Calculated properties

According to r2SCAN+U shifted to the HSE06 gap, Fe2 La1 O8 Sr3 in Amm2, #38 has a calculated offset of the absorption onset above the band gap of 0.18 eV, a direct absorption edge (α = 10 μm⁻¹) of 1.23 eV and a photovoltaic efficiency limit of a 0.5 μm film from direct optical transitions of 26.3 %.
At the r2SCAN+rVV10 shifted to the HSE06 gap level, C15H13N3O2S in P-1, #2 shows a calculated offset of the absorption onset above the band gap of 0.02 eV, a direct absorption edge (α = 10 μm⁻¹) of 2.52 eV, an α_direct at λ = 589 nm of 0.00 per μm and a photovoltaic efficiency limit of a 0.5 μm film from direct optical transitions of 14.0 %.
At the r2SCAN+rVV10 shifted to the HSE06 gap level, F3 In1 Sn1 in P21/m, #11 shows a calculated offset of the absorption onset above the band gap of 0.34 eV, a direct absorption edge (α = 10 μm⁻¹) of 2.64 eV, an α_direct at λ = 589 nm of 0.00 per μm and a photovoltaic efficiency limit of a 0.5 μm film from direct optical transitions of 9.9 %.
At the r2SCAN+rVV10 shifted to the HSE06 gap level, Na3 Np2 Sb1 Te6 in C2/m, #12 shows a calculated offset of the absorption onset above the band gap of 0.04 eV, a direct absorption edge (α = 10 μm⁻¹) of 2.10 eV and a photovoltaic efficiency limit of a 0.5 μm film from direct optical transitions of 22.9 %.
According to r2SCAN+rVV10 shifted to the HSE06 gap, As2 Pt1 Rb2 in Cmcm, #63 has a calculated offset of the absorption onset above the band gap of 0.72 eV, a direct absorption edge (α = 10 μm⁻¹) of 2.01 eV, an α_direct at λ = 589 nm of 13 per μm and a photovoltaic efficiency limit of a 0.5 μm film from direct optical transitions of 17.2 %.
According to r2SCAN shifted to the HSE06 gap, Ca1 F6 Rb1 Zn1 in Imma, #74 has a calculated offset of the absorption onset above the band gap of 0.09 eV, an α_direct at λ = 589 nm of 7.3 per μm and a photovoltaic efficiency limit of a 0.5 μm film from direct optical transitions of 23.5 %.
According to r2SCAN+rVV10 shifted to the HSE06 gap, Na5AuSe12 in P21 has a calculated offset of the absorption onset above the band gap of 0.11 eV, a direct absorption edge (α = 10 μm⁻¹) of 1.72 eV, an α_direct at λ = 589 nm of 24 per μm and a photovoltaic efficiency limit of a 0.5 μm film from direct optical transitions of 27.4 %.
According to r2SCAN+rVV10 shifted to the HSE06 gap, Bi2 Sn3 Te6 in R-3m, #166 has a calculated offset of the absorption onset above the band gap of 0.09 eV, a direct absorption edge (α = 10 μm⁻¹) of 1.08 eV, an α_direct at λ = 589 nm of 120 per μm and a photovoltaic efficiency limit of a 0.5 μm film from direct optical transitions of 16.4 %.
According to r2SCAN shifted to the HSE06 gap, Ag4 F7 Sc1 in C2/m, #12 has a calculated offset of the absorption onset above the band gap of 0.48 eV, a direct absorption edge (α = 10 μm⁻¹) of 5.15 eV, an α_direct at λ = 589 nm of 0.00 per μm and a photovoltaic efficiency limit of a 0.5 μm film from direct optical transitions of 3.7 %.
At the r2SCAN shifted to the HSE06 gap level, Ga1 Ge2 Na5 in P21/m, #11 shows a calculated offset of the absorption onset above the band gap of 0.63 eV, a direct absorption edge (α = 10 μm⁻¹) of 1.30 eV, an α_direct at λ = 589 nm of 57 per μm and a photovoltaic efficiency limit of a 0.5 μm film from direct optical transitions of 6.2 %.
At the r2SCAN shifted to the HSE06 gap level, Ag1 B1 Se2 in C2/c, #15 shows a calculated offset of the absorption onset above the band gap of 0.54 eV, a direct absorption edge (α = 10 μm⁻¹) of 2.76 eV, an α_direct at λ = 589 nm of 0.00 per μm and a photovoltaic efficiency limit of a 0.5 μm film from direct optical transitions of 12.7 %.
At the r2SCAN shifted to the HSE06 gap level, Ce1 F1 N1 in R-3m, #166 shows a calculated offset of the absorption onset above the band gap of 0.14 eV, a direct absorption edge (α = 10 μm⁻¹) of 2.31 eV, an α_direct at λ = 589 nm of 0.00 per μm and a photovoltaic efficiency limit of a 0.5 μm film from direct optical transitions of 17.2 %.
At the r2SCAN shifted to the HSE06 gap level, In2 Ir1 O6 in Pnnm, #58 shows a calculated offset of the absorption onset above the band gap of 0.13 eV, a direct absorption edge (α = 10 μm⁻¹) of 2.14 eV, an α_direct at λ = 589 nm of 7.4 per μm and a photovoltaic efficiency limit of a 0.5 μm film from direct optical transitions of 25.0 %.
At the r2SCAN shifted to the HSE06 gap level, La2WN4 in Fddd shows a calculated offset of the absorption onset above the band gap of 0.39 eV, a direct absorption edge (α = 10 μm⁻¹) of 3.53 eV, an α_direct at λ = 589 nm of 0.00 per μm and a photovoltaic efficiency limit of a 0.5 μm film from direct optical transitions of 6.7 %.
At the r2SCAN+U shifted to the HSE06 gap level, Fe7 O12 Zn2 in I41/amd, #141 shows a calculated offset of the absorption onset above the band gap of 2.12 eV, a direct absorption edge (α = 10 μm⁻¹) of 3.30 eV, an α_direct at λ = 589 nm of 0.00 per μm and a photovoltaic efficiency limit of a 0.5 μm film from direct optical transitions of 1.4 %.
At the r2SCAN shifted to the HSE06 gap level, Mn1 S6 Y3 in Cmc21, #36 shows a calculated offset of the absorption onset above the band gap of 0.04 eV, a direct absorption edge (α = 10 μm⁻¹) of 1.43 eV, an α_direct at λ = 589 nm of 12 per μm and a photovoltaic efficiency limit of a 0.5 μm film from direct optical transitions of 24.7 %.
According to r2SCAN+rVV10 shifted to the HSE06 gap, Se2 Sn1 Sr1 in Pmn21, #31 has a calculated offset of the absorption onset above the band gap of 0.03 eV, a direct absorption edge (α = 10 μm⁻¹) of 1.65 eV, an α_direct at λ = 589 nm of 18 per μm and a photovoltaic efficiency limit of a 0.5 μm film from direct optical transitions of 30.2 %.
At the r2SCAN shifted to the HSE06 gap level, NaGdPdO3 in C2/m shows a calculated offset of the absorption onset above the band gap of 0.60 eV, a direct absorption edge (α = 10 μm⁻¹) of 3.38 eV, an α_direct at λ = 589 nm of 0.00 per μm and a photovoltaic efficiency limit of a 0.5 μm film from direct optical transitions of 5.4 %.
According to r2SCAN+U shifted to the HSE06 gap, Mn1 O7 Y3 in C2221, #20 has a calculated offset of the absorption onset above the band gap of 0.16 eV, a direct absorption edge (α = 10 μm⁻¹) of 2.08 eV, an α_direct at λ = 589 nm of 11 per μm and a photovoltaic efficiency limit of a 0.5 μm film from direct optical transitions of 25.4 %.
At the r2SCAN shifted to the HSE06 gap level, K2GeO2 in P-1 shows a calculated offset of the absorption onset above the band gap of 0.62 eV, a direct absorption edge (α = 10 μm⁻¹) of 3.63 eV, an α_direct at λ = 589 nm of 0.00 per μm and a photovoltaic efficiency limit of a 0.5 μm film from direct optical transitions of 2.6 %.
At the r2SCAN+rVV10 shifted to the HSE06 gap level, Mo1 S2 Se4 V2 in P3m1, #156 shows a calculated offset of the absorption onset above the band gap of 0.30 eV, a direct absorption edge (α = 10 μm⁻¹) of 1.49 eV, an α_direct at λ = 589 nm of 21 per μm and a photovoltaic efficiency limit of a 0.5 μm film from direct optical transitions of 21.9 %.
At the r2SCAN+rVV10 shifted to the HSE06 gap level, Au1 Br6 Ce1 in C2/m, #12 shows a calculated offset of the absorption onset above the band gap of 0.20 eV, a direct absorption edge (α = 10 μm⁻¹) of 1.18 eV, an α_direct at λ = 589 nm of 0.59 per μm and a photovoltaic efficiency limit of a 0.5 μm film from direct optical transitions of 23.0 %.
According to r2SCAN shifted to the HSE06 gap, Ba1 La2 Mn1 S5 in I4/mcm, #140 has a calculated offset of the absorption onset above the band gap of 0.21 eV, a direct absorption edge (α = 10 μm⁻¹) of 3.14 eV, an α_direct at λ = 589 nm of 0.00 per μm and a photovoltaic efficiency limit of a 0.5 μm film from direct optical transitions of 12.2 %.
According to r2SCAN+rVV10 shifted to the HSE06 gap, Te4 Y2 Zn1 in Pnma, #62 has a calculated offset of the absorption onset above the band gap of 0.61 eV, a direct absorption edge (α = 10 μm⁻¹) of 2.64 eV, an α_direct at λ = 589 nm of 0.39 per μm and a photovoltaic efficiency limit of a 0.5 μm film from direct optical transitions of 14.3 %.
According to r2SCAN shifted to the HSE06 gap, Ba3 N6 P2 Sr1 in P-3m1, #164 has a calculated offset of the absorption onset above the band gap of 1.69 eV, a direct absorption edge (α = 10 μm⁻¹) of 4.53 eV, an α_direct at λ = 589 nm of 0.00 per μm and a photovoltaic efficiency limit of a 0.5 μm film from direct optical transitions of 1.3 %.
At the r2SCAN shifted to the HSE06 gap level, K2 P4 Sn1 Zn3 in Cm, #8 shows a calculated offset of the absorption onset above the band gap of 0.82 eV, a direct absorption edge (α = 10 μm⁻¹) of 2.71 eV, an α_direct at λ = 589 nm of 4.5 per μm and a photovoltaic efficiency limit of a 0.5 μm film from direct optical transitions of 18.6 %.
At the r2SCAN+rVV10 shifted to the HSE06 gap level, As2 Se2 Te1 in R3m, #160 shows a calculated offset of the absorption onset above the band gap of 0.09 eV, a direct absorption edge (α = 10 μm⁻¹) of 1.22 eV, an α_direct at λ = 589 nm of 76 per μm and a photovoltaic efficiency limit of a 0.5 μm film from direct optical transitions of 26.8 %.
At the r2SCAN+rVV10 shifted to the HSE06 gap level, Ac2 Na3 Np1 Te6 in C2/m, #12 shows a calculated offset of the absorption onset above the band gap of 0.28 eV, a direct absorption edge (α = 10 μm⁻¹) of 3.23 eV, an α_direct at λ = 589 nm of 0.00 per μm and a photovoltaic efficiency limit of a 0.5 μm film from direct optical transitions of 14.9 %.
According to r2SCAN+rVV10 shifted to the HSE06 gap, CdGaSbS in R3m has a calculated offset of the absorption onset above the band gap of 0.79 eV, a direct absorption edge (α = 10 μm⁻¹) of 2.56 eV, an α_direct at λ = 589 nm of 7.6 per μm and a photovoltaic efficiency limit of a 0.5 μm film from direct optical transitions of 20.6 %.
At the r2SCAN+rVV10 shifted to the HSE06 gap level, Ba4 O1 Sb2 in I4mm, #107 shows a calculated offset of the absorption onset above the band gap of 0.03 eV, a direct absorption edge (α = 10 μm⁻¹) of 2.09 eV, an α_direct at λ = 589 nm of 10 per μm and a photovoltaic efficiency limit of a 0.5 μm film from direct optical transitions of 31.8 %.
According to r2SCAN+rVV10 shifted to the HSE06 gap, Nb2 P1 Rb1 Se10 in Pc, #7 has a calculated offset of the absorption onset above the band gap of 0.05 eV, a direct absorption edge (α = 10 μm⁻¹) of 2.88 eV, an α_direct at λ = 589 nm of 1.8 per μm and a photovoltaic efficiency limit of a 0.5 μm film from direct optical transitions of 23.6 %.
At the r2SCAN shifted to the HSE06 gap level, LiBa3Pu2O9 in Cm shows a calculated offset of the absorption onset above the band gap of 0.26 eV, a direct absorption edge (α = 10 μm⁻¹) of 4.34 eV, an α_direct at λ = 589 nm of 0.00 per μm and a photovoltaic efficiency limit of a 0.5 μm film from direct optical transitions of 5.7 %.